When Sr3La6Co2N9 [I4/mmm] is calculated with r2SCAN meta-GGA, the unit-cell volume (Z = 2) is 732.4 Å³.

We ran r2SCAN meta-GGA on NiTiTeO6 [P4_2nm] and found that its unit-cell volume (Z = 2) is 192.4 Å³ and its volume per atom is 10.69 Å³.

When InAlS3 [Cmc2_1] is calculated with r2SCAN+D3(BJ), the cell volume is 443.8 Å³, the number of formula units Z is 4 and the volume per atom is 22.19 Å³.

When Pt5SbP [P4/mmm] is calculated with r2SCAN meta-GGA, the cell volume is 113.2 Å³ and the number of atoms in the cell is 7.